First-principles data

Calculations on monoclinic C4H10Hg2O6P2 (space group P2_1/c) with r2SCAN+rVV10 yield a shear modulus of elasticity of 8.0 GPa, a Young's modulus of elasticity of 22.1 GPa, a transverse contraction ratio of 0.39, a density of 4.16 g/cc, a bulk modulus of elasticity of 29.2 GPa and an A^U of 20.

With r2SCAN, we obtain for tetragonal Bi2Pt7PdP2 (space group I4/mmm) a shear modulus of elasticity of 46.6 GPa, a Young's modulus of elasticity of 127 GPa, a transverse contraction ratio of 0.36, a density of 14.4 g/cc, a bulk modulus of elasticity of 153 GPa and an A^U of 0.87.

With r2SCAN+rVV10, we obtain for rhombohedral TeF6 (space group R-3) a shear modulus of elasticity of 8 GPa and a Young's modulus of elasticity of 21 GPa.

Calculations on monoclinic C12H12CoS (space group C2) with r2SCAN+rVV10 yield a shear modulus of elasticity of 3.5 GPa, a Young's modulus of elasticity of 9.5 GPa, a transverse contraction ratio of 0.37, a density of 1.65 g/cc, a bulk modulus of elasticity of 12.1 GPa and an A^U of 2.6.

Calculations on monoclinic V5S8 (space group C2/m) with r2SCAN yield a shear modulus of elasticity of 51 GPa and a Young's modulus of elasticity of 124 GPa.

With r2SCAN, we obtain for PbDyBi3Si3O13 (space group P-3) a shear modulus of elasticity of 35 GPa and a Young's modulus of elasticity of 93 GPa.

Calculations on orthorhombic WHfN3 (space group Pnma) with r2SCAN yield a shear modulus of elasticity of 169.8 GPa and a Young's modulus of elasticity of 433 GPa.

Calculations on orthorhombic Mn3AsO8H4 (space group Pnma) with r2SCAN+U yield a shear modulus of elasticity of 33 GPa and a Young's modulus of elasticity of 85 GPa.

Calculations on cubic AlVNb6 (space group Pm-3) with r2SCAN yield a shear modulus of elasticity of 66.7 GPa, a Young's modulus of elasticity of 177 GPa, a transverse contraction ratio of 0.32, a density of 7.61 g/cc, a bulk modulus of elasticity of 168 GPa and an A^U of 0.13.

Calculations on orthorhombic CrWP (space group Pnma) with r2SCAN yield a shear modulus of elasticity of 105 GPa, a Young's modulus of elasticity of 275 GPa, a transverse contraction ratio of 0.31, a density of 11.6 g/cc, a bulk modulus of elasticity of 245 GPa and an A^U of 1.4.

With r2SCAN, we obtain for tetragonal Pt6ScY (space group P4/mmm) a shear modulus of elasticity of 83.5 GPa, a Young's modulus of elasticity of 220 GPa, a transverse contraction ratio of 0.32, a density of 16.4 g/cc, a bulk modulus of elasticity of 200 GPa and an A^U of 0.23.

With r2SCAN, we obtain for tetragonal Ag2ScSi2 (space group I4/mmm) a shear modulus of elasticity of 43.5 GPa, a Young's modulus of elasticity of 115 GPa, a transverse contraction ratio of 0.32, a density of 6.04 g/cc, a bulk modulus of elasticity of 109 GPa and an A^U of 0.23.

With r2SCAN, we obtain for monoclinic Ti7Al2O15 (space group C2/m) a shear modulus of elasticity of 95 GPa and a Young's modulus of elasticity of 249 GPa.

Calculations on tetragonal PtIr3Zr2Si4 (space group P-4m2) with r2SCAN yield a shear modulus of elasticity of 65.3 GPa, a Young's modulus of elasticity of 178 GPa, a transverse contraction ratio of 0.37, a density of 11.2 g/cc, a bulk modulus of elasticity of 220 GPa and an A^U of 0.60.

Calculations on tetragonal Al3Au4Cu4 (space group I4/mmm) with r2SCAN yield a shear modulus of elasticity of 35.5 GPa, a Young's modulus of elasticity of 98.7 GPa, a transverse contraction ratio of 0.39, a density of 11.8 g/cc, a bulk modulus of elasticity of 149 GPa and an A^U of 7.2.

With r2SCAN, we obtain for orthorhombic Pd2Ta (space group Immm) a shear modulus of elasticity of 77.9 GPa, a Young's modulus of elasticity of 210 GPa, a transverse contraction ratio of 0.34, a density of 14 g/cc, a bulk modulus of elasticity of 223 GPa and an A^U of 1.7.

Calculations on trigonal Pd2LaBaP2 (space group P-3m1) with r2SCAN yield a shear modulus of elasticity of 39.4 GPa, a Young's modulus of elasticity of 103 GPa, a transverse contraction ratio of 0.30, a density of 6.70 g/cc, a bulk modulus of elasticity of 86.2 GPa and an A^U of 0.20.

With r2SCAN, we obtain for cubic Ga2Pd (space group Fm-3m) a shear modulus of elasticity of 19.4 GPa, a Young's modulus of elasticity of 54.9 GPa, a transverse contraction ratio of 0.42, a density of 7.87 g/cc, a bulk modulus of elasticity of 111 GPa and an A^U of 0.60.

With r2SCAN, we obtain for tetragonal PtIr2Rh (space group P4mm) a shear modulus of elasticity of 170 GPa, a Young's modulus of elasticity of 434 GPa, a transverse contraction ratio of 0.28, a density of 19.7 g/cc, a bulk modulus of elasticity of 322 GPa and an A^U of 0.14.

Calculations on monoclinic RuNiLi4O6 (space group C2) with r2SCAN+U yield a shear modulus of elasticity of 72.1 GPa, a Young's modulus of elasticity of 178 GPa, a transverse contraction ratio of 0.24, a density of 4.54 g/cc, a bulk modulus of elasticity of 112 GPa and an A^U of 0.46.

Calculations on tetragonal IrRuNb2 (space group P4/mmm) with r2SCAN yield a shear modulus of elasticity of 68.2 GPa, a Young's modulus of elasticity of 188 GPa, a transverse contraction ratio of 0.38, a density of 12.6 g/cc, a bulk modulus of elasticity of 257 GPa and an A^U of 0.49.

With r2SCAN+rVV10, we obtain for orthorhombic YTe3 (space group Cmcm) a shear modulus of elasticity of 25 GPa and a Young's modulus of elasticity of 64 GPa.

With r2SCAN, we obtain for triclinic HfRb4O4 (space group P-1) a shear modulus of elasticity of 13.0 GPa, a Young's modulus of elasticity of 34.6 GPa, a transverse contraction ratio of 0.33, a density of 4.73 g/cc, a bulk modulus of elasticity of 33.3 GPa and an A^U of 0.76.

With r2SCAN, we obtain for NaGe2N3 (space group Cmc21) a shear modulus of elasticity of 86 GPa and a Young's modulus of elasticity of 216 GPa.